Task: estimate the r²SCAN+D4 result for zhangpeishanite (barium fluorochloride).
Answer: cell volume 139.3 Å³ and number of atoms in the cell 6

Task: estimate the r²SCAN+rVV10 result for Si2Sb2Te [P3m1, No. 156].
Answer: cell volume (15 atoms) 418.5 Å³

Q: What does optB88-vdW give for spinel iron chromium sulfide?
A: The cell volume (Z = 8) is 968.8 Å³.

Task: estimate the GGA-PBEsol result for H4CuO2Cl2 [C2/m, No. 12] (remark: not the ground state).
Answer: volume of the conventional unit cell 220.2 Å³ and number of formula units Z 2

Task: estimate the r²SCAN result for Sr2In3Sn3 [Pmmm, No. 47].
Answer: volume of the conventional unit cell 226.3 Å³ and number of atoms in the cell 8

Task: estimate the DFT-LDA result for InCuGa2O4 [P-6m2].
Answer: unit cell volume 92.74 Å³ and number of formula units Z 1

Task: estimate the mBEEF result for Cd5Ag [P-6m2, No. 187].
Answer: cell volume (6 atoms) 123.3 Å³

Task: estimate the r²SCAN result for ZrTe5 (zirconium pentatelluride) [Cmcm, No. 63].
Answer: unit cell volume (24 atoms) 858.0 Å³

Task: estimate the GGA-PBEsol result for ZnHfN2 [P3m1, No. 156].
Answer: unit cell volume 47.66 Å³ and number of formula units Z 1

Task: estimate the BEEF-vdW result for NiSeS [P213].
Answer: volume of the conventional unit cell (12 atoms) 199.9 Å³ and volume per atom 16.66 Å³

Task: estimate the vdW-DF2 result for Sn3Si6C [Imm2].
Answer: volume of the conventional unit cell (Z = 2) 487.0 Å³

Q: What does r²SCAN give for CaLaY2 [R3m, No. 160]?
A: The conventional cell volume (hexagonal axes) is 441.8 Å³ and the number of atoms in the cell is 12.

Task: estimate the PET-OMAD-S (machine-learned potential) result for SrGaSnH [P3m1, No. 156].
Answer: cell volume V 84.61 Å³ and number of formula units Z 1

Q: What does r²SCAN give for AgAlTe3 [Pnma]?
A: The unit cell volume (Z = 4) is 613.8 Å³.

Task: estimate the PBE0 result for CdHg2S3 [Cc, No. 9].
Answer: volume of the unit cell (Z = 4) 618.1 Å³ and volume per atom 25.75 Å³

Task: estimate the r²SCAN result for Mn2Ni3Pt3 [R-3m, No. 166].
Answer: volume of the unit cell (hexagonal axes) 319.4 Å³, number of formula units Z 3 and volume per atom 13.31 Å³